Computed values

Crystal, Symmetry, Method, Result, measured
orthorhombic In4Te3, No. 58, HSE, calculated band gap 0.48 eV, "band gap = 0.48 eV (In4Se3 type, orthorhombic, direct)"
cubic AuSn2, No. 205, r²SCAN, density 9.56 g/cm³; energy above competing phases 32 meV/atom; cohesive energy 3.37 eV/atom; states at Fermi level 0.60 per eV per atom, "AuSn2 (Pbca): density = 10.168 g/cm³ (296.9 K, specific gravity of alloy at this composition)"
CsCrF5, Pnma, r2SCAN+rVV10, formation energy -3.00 eV per atom, -
Nowotny–Juza LiZnP, -, r²SCAN, mass of the holes' large polaron 0.446 mₑ; Fröhlich coupling α of the electrons 0.44; binding of the electrons' large polaron 19.9 meV; Fröhlich coupling α of the holes 0.51; binding of the holes' large polaron 22.8 meV; mean energy of the longitudinal polar phonons 45 meV, -